Q: What does SevenNet-0 (machine-learned potential) give for Ti2ZnAl intermetallic (space group P4/mmm)?
A: The unit cell volume (Z = 1) is 62.55 Å³ and the volume per atom is 15.64 Å³.